Simulation summary

At the TM level, SrCu4Sb2 (space group R-3m) (remark: doubtful: the cell isn't fully relaxed) shows a unit cell volume (hexagonal axes, Z = 3) of 393.5 Å³.